orthorhombic MnFeBO4 (Pnma, No. 62)
functional: r2SCAN meta-GGA
unit cell volume (28 atoms): 263.8 Å³

tetragonal intermetallic BaSr2Zn (P4mm, No. 99)
functional: r2SCAN meta-GGA
unit cell volume: 177.3 Å³
number of atoms in the cell: 4

HfFe4Cu (F-43m)
functional: PET-OMat-S (machine-learned potential)
unit cell volume (Z = 4): 308.6 Å³

rhombohedral intermetallic CuZn (R-3m, No. 166)
functional: GGA-PBEsol
unit-cell volume (hexagonal axes): 73.19 Å³
number of formula units Z: 3
volume per atom: 12.20 Å³

monoclinic AlHSe (P21/m, No. 11)
functional: r2SCAN meta-GGA
volume of the unit cell (12 atoms): 216.6 Å³
volume per atom: 18.05 Å³

Nb2TaN3 (P-6m2)
functional: GGA-PBEsol
unit cell volume (12 atoms): 125.2 Å³
volume per atom: 10.44 Å³

orthorhombic Sr2YScPt4Zn2 (C222, No. 21)
functional: r2SCAN meta-GGA
unit cell volume (Z = 2): 440.4 Å³
volume per atom: 22.02 Å³

cubic LiZrIrSi (lithium zirconium iridium silicide) (F-43m, No. 216)
functional: HSEsol
unit cell volume: 230.0 Å³
number of atoms in the cell: 16

monoclinic TlFeScCl6 (thallium iron scandium chloride) (C2, No. 5)
functional: r2SCAN+U+rVV10
cell volume (Z = 2): 499.5 Å³
volume per atom: 27.75 Å³

Ru4Pd4Ni (I4/mmm)
functional: MACE-MPA-0 (machine-learned potential)
conventional cell volume (18 atoms): 257.5 Å³

In4AlPSb4 (R3m)
functional: GGA-PBEsol
volume of the conventional unit cell (hexagonal axes): 947.0 Å³
number of formula units Z: 3

orthorhombic Bi2Se3 (Pnma, No. 62)
functional: GFN1-xTB (tight binding)
remark: doubtful: it relaxed to a cell whose proportions differ from the given one's by over 8%
volume of the unit cell (Z = 4): 503.2 Å³

tetragonal intermetallic Co4Ni5 (I4/mmm, No. 139)
functional: r2SCAN meta-GGA
unit cell volume (18 atoms): 190.4 Å³

trigonal In3Ga4BSb8 (P3m1, No. 156)
functional: PET-OMAD-S (machine-learned potential)
conventional cell volume (Z = 1): 468.8 Å³

hexagonal Fe2GaC (iron gallium carbide) (P63/mmc, No. 194)
functional: GGA-PBEsol
remark: not the ground state
cell volume V: 82.30 Å³
number of formula units Z: 2
volume per atom: 10.29 Å³

cubic intermetallic NbMn2Al (Fm-3m, No. 225)
functional: SevenNet-l3i5 (machine-learned potential)
unit cell volume (16 atoms): 217.3 Å³

orthorhombic intermetallic Mg2LaPt (Cmcm, No. 63)
functional: r2SCAN meta-GGA
cell volume: 375.4 Å³
number of formula units Z: 4

V2SnO6 (C2/c)
functional: GGA-PBEsol
volume of the conventional unit cell: 404.2 Å³
number of formula units Z: 4

monoclinic InGa2BSb3P (Cm, No. 8)
functional: SOGGA
unit cell volume: 393.3 Å³
number of formula units Z: 2

YMnGe (Pnma)
functional: r2SCAN meta-GGA
cell volume: 240.5 Å³
number of atoms in the cell: 12
volume per atom: 20.04 Å³

rhombohedral MgTi(BO3)2 (R-3, No. 148)
functional: GGA-PBE
unit cell volume (hexagonal axes): 282.0 Å³
number of formula units Z: 3

monoclinic InGa4YN6 (indium gallium yttrium nitride) (Cm, No. 8)
functional: GFN1-xTB (tight binding)
cell volume (24 atoms): 308.7 Å³

orthorhombic GaAl2AsP2 (Imm2, No. 44)
functional: GFN1-xTB (tight binding)
unit-cell volume: 262.2 Å³
number of atoms in the cell: 12

rhombohedral intermetallic Th2Ir3Al (R-3m, No. 166)
functional: r2SCAN meta-GGA
cell volume V (hexagonal axes): 341.5 Å³
number of formula units Z: 3

orthorhombic Y2SiO5 (Pnma, No. 62)
functional: r2SCAN meta-GGA
cell volume V: 478.0 Å³
number of atoms in the cell: 32
volume per atom: 14.94 Å³

rocksalt PbTe
functional: optB88-vdW
volume of the conventional unit cell: 286.2 Å³
number of formula units Z: 4

CoNiZn2 (I4/mmm)
functional: GGA-PBEsol
unit-cell volume: 90.77 Å³
number of formula units Z: 2

tetragonal intermetallic CoIr2NiAl4 (I4mm, No. 107)
functional: GGA-PBEsol
unit-cell volume (Z = 2): 202.0 Å³

rhombohedral Sr3Ca5Ni2S12 (strontium calcium nickel sulfide) (R32, No. 155)
functional: GGA-PBEsol
unit-cell volume (hexagonal axes): 1396 Å³
number of formula units Z: 3
volume per atom: 21.16 Å³

rhombohedral intermetallic Ag2CuAl4 (R3m, No. 160)
functional: EAM (force field)
remark: doubtful: it relaxed to a cell whose proportions differ from the given one's by over 8%
volume of the conventional unit cell (hexagonal axes): 337.2 Å³
number of atoms in the cell: 21

rhombohedral SrPd3H2 (strontium palladium hydride) (R-3m, No. 166)
functional: r2SCAN meta-GGA
cell volume (hexagonal axes, Z = 3): 255.4 Å³

rhombohedral Cd7Se3Te4 (R3m, No. 160)
functional: Stillinger-Weber (force field)
unit-cell volume (hexagonal axes): 1310 Å³
number of formula units Z: 3
volume per atom: 31.19 Å³